Simulation summary

Calculations on RuOsP(100) surface (No. 62) with DFT (r2SCAN) yield a surface energy of 1.49 J/m².
Calculations on Nd2B6O10(OH)4·H2O (No. 15) with r2SCAN+rVV10 yield an electrons per atom (filled shells, Nd 5d) of 1.1, a band centre from the valence band top (filled shells, Nd 5d) of -2.46 eV, an electrons per atom (filled shells, H 1s) of 0.4, a band centre from the valence band top (filled shells, H 1s) of -6.27 eV, an electrons per atom (filled shells, B 2p) of 1.1 and a band centre from the valence band top (filled shells, B 2p) of -5.04 eV.
Calculations on cubic Cs2AgBiCl6 with DFT (r2SCAN) yield an energy of formation of -1.58 eV per atom.
With r2SCAN+rVV10, we obtain for KIBr4 (No. 140) an electron mass (in the ab plane) of 0.95 m_e and an electron mass (along c) of 0.33 m_e.
In the lab, Ba4Ga4SnSe12 (P-421c) shows a band gap of 2.16 eV (tetragonal). With r2SCANh, we obtain for Ba4Ga4SnSe12 (No. 114) (based on the r²SCAN-rVV10 crystal structure) a theoretical least direct gap of 2.50 eV.
Calculations on Pt3AgZn4 (No. 47) with DFT (r2SCAN) yield a mean Bader basin volume (Pt) of 19.0 Å³, a mean Bader basin volume (Ag) of 16.3 Å³ and a mean Bader basin volume (Zn) of 10.7 Å³.
With DFT (r2SCAN), we obtain for Mn2Ni2GeSi (Pmn21) a mean energy of a set of vacancies of 1.27 eV.
With DFT (r2SCAN), we obtain for Sr5CaAg2 (No. 71) a plasma frequency of 2.73 eV, a rms Fermi velocity of 4.02 ×10⁵ m/s, a resistivity times mean free path of 27.8 ×10⁻¹⁶ Ω m², a lowest plasma frequency of 2.55 eV, a highest plasma frequency of 2.83 eV and a resistivity times mean free path along best axis of 25.7 ×10⁻¹⁶ Ω m².
Calculations on SrAgF6 (R-3m) with DFT (r2SCAN) yield a width of hyperbolic range of 0.22 eV and a mean interband ε2 from 800 to 2500 nm of 0.74.
With DFT (r2SCAN), we obtain for La2MnNi3P4 (P-4m2) a quadrupole coupling size (Mn) of 5.85 MHz and a highest NQR line (Mn) of 1.75 MHz.
With DFT (r2SCAN), we obtain for SrCaF4(0001) surface (No. 166) (F termination above Ca and, on the other side, F termination above Sr) a mean surface energy of 0.48 J/m², a filled surface states above valence top of 0.31 eV, an empty surface states below conduction bottom of 0.20 eV and a mean tensile surface stress averaged over directions of 1.4 N/m.
With r2SCAN+U+rVV10, we obtain for CrI2 (Cmc21) a gap slope with pressure of -139 meV/GPa, a theoretical gap slope with log volume of 2.13 eV, a theoretical least direct gap slope with log volume of 1.72 eV, a log moment slope with log volume of 0.09 and a hydrostatic bulk modulus of 15.3 GPa.
Calculations on MnCoSb (No. 225) with DFT (r2SCAN) yield a highest mode slope of 4.7 cm-1/GPa, a highest mode Gruneisen parameter of 1.69, a least Gruneisen parameter of modes from 50 cm-1 of 0.4 and a bulk modulus of 100 GPa.
With MACE-MPA-0 (machine-learned potential), we obtain for LaAg4In (No. 216) a longitudinal speed of sound in a polycrystal of 3.386 km/s, a transverse speed of sound in a polycrystal of 1.620 km/s and an elastic Debye temperature of 195.0 K.
Calculations on BaCuMnSe3 (No. 11) with vdW-DF yield a density of states within about 0.4 eV of the Fermi level of 0.374 states/eV per atom, a spin polarisation near the Fermi level of 86.46 % and a largest spin moment on one atom of 3.874 μB.
With DFT (r2SCAN), we obtain for K3WN3 (No. 63) a distance to the next valence band of 0.00 eV.
Calculations on the (301) surface of Sr2DyCu2GaO7 (Ima2) (ending in O (out of SrO3) over CuGa, O, SrO2, DyO and SrO3 and, on the other side, ending in Cu over SrO2 (out of SrO3) and DyO) with DFT (r2SCAN) yield a mean surface energy of 1.32 J/m² and a mean tensile surface stress averaged over directions of 0.5 N/m.
With DFT (r2SCAN), we obtain for Ti2FeNiPt2Al2 (No. 115) a states at the Fermi level per eV per atom of its element (Ti 3d) of 0.68, a states at the Fermi level per eV per atom of its element (Fe 3d) of 0.59, a states at the Fermi level per eV per atom of its element (Ni 3d) of 0.74, a states at the Fermi level per eV per atom of its element (Pt 5d) of 0.26 and a states at the Fermi level per eV per atom of its element (Al 3p) of 0.23.
Calculations on hole carriers in BaAs2F8 (No. 12) with HSE06 + SOC yield a highest power factor over relaxation time (300 K) of 11 ×10¹⁰ W/(m K² s), a highest power factor over relaxation time (600 K) of 15 ×10¹⁰ W/(m K² s) and a highest power factor over relaxation time (900 K) of 16 ×10¹⁰ W/(m K² s).
Calculations on Ti2Mo2AgCu5 (No. 99) with DFT (PBEsol) yield a volume of 13.8 Å³ per atom.
With r2SCAN+rVV10, we obtain for Cs2SnSe3 (No. 12) a rms displacement at 298 K (Se, a) of 0.207 Å, a rms displacement at 298 K (Se, b) of 0.194 Å and a rms displacement at 298 K (Se, c) of 0.179 Å.
Calculations on stannite Cu2CdSnSe4 (No. 121) with DFT (r2SCAN) yield a rms displacement at 298 K (Cu, c) of 0.150 Å, a rms displacement at 298 K (Cu, perpendicular to c) of 0.139 Å, a rms displacement at 298 K (Cd, c) of 0.136 Å, a rms displacement at 298 K (Cd, perpendicular to c) of 0.129 Å, a rms displacement at 298 K (Sn, c) of 0.102 Å and a rms displacement at 298 K (Sn, perpendicular to c) of 0.104 Å.
With DFT (LDA), we obtain for CaMg2Se2S (No. 44) a mean electron mass of 0.17 electron masses.
Calculations on Er3Ni6Al2 (No. 229) with DFT (r2SCAN) yield an absorption of a small sphere in water (400 to 700 nm) of 18 μm²/μm³ and an absorption of a small sphere in water (700 to 1350 nm) of 4.8 μm²/μm³.
Calculations on LaInTe2 (No. 166) with r2SCAN+rVV10 yield a volume of 36.5 Å³ per atom.
Calculations on UFeH6 (No. 12) with DFT (r2SCAN) yield a volume of 7.3 Å³ per atom.
Calculations on Cu2(AsO4)Cl (No. 11) with DFT (r2SCAN) yield a bulk over shear modulus of 2.32, a longitudinal sound speed of 5.01 km/s, a transverse sound speed of 2.62 km/s, a mean sound speed of 2.93 km/s, a Debye temperature of 361 K and a minimum lattice thermal conductivity of 0.98 W/(m K).
With r2SCAN with HSE06 band edges, we obtain for In on Sn's site in Al2Sn(BO3)2F2 (I41/amd) (in the growth that favours it most) a formation energy with Fermi level at valence band top (charge +1) of 0.80 eV, a formation energy with Fermi level at valence band top (charge 0) of 1.47 eV and a formation energy with Fermi level at valence band top (charge -1) of 3.88 eV.
Calculations on Er2Ir2Al (No. 71) with DFT (r2SCAN) yield an energy of formation of -1.07 eV per atom.
Calculations on zinc blende GeSi (No. 216) with HSE06+D3 yield a net moment of 0.00 μB per atom.
Calculations on In2AlNP2 (No. 119) with DFT (r2SCAN) yield a lowest optical phonon at the zone centre (negative if imaginary) of 94.64 cm⁻¹, a mean lattice thermal conductivity at 300 K of 25.84 W/(m K), a lattice thermal conductivity across the c axis at 300 K of 29.33 W/(m K) and a mean lattice thermal conductivity at 300 K with a single isotope of each element of 25.90 W/(m K).
Calculations on In4GaP5 (No. 82) with r2SCAN+D3(BJ)-ATM (remark: without LO-TO splitting) yield a top optical phonon of 359 cm⁻¹.